DFT results

Ti6TaBi (Amm2) by r²SCAN -> hull distance 58 meV atom⁻¹, E_coh 4.83 eV/atom, density of states at the Fermi level 0.88 per eV per atom, unrenormalised electronic heat capacity coefficient 16.48 mJ/(mol K²), crystal density 7.68 g/cm^3, formation energy with SOC -0.020 eV/atom